First-principles data

At the DFT (r2SCAN) level, Co₇Rh (P6̄m2, hexagonal) shows a magnetisation of 1.75 T and a spin polarisation at Fermi level of -65 %.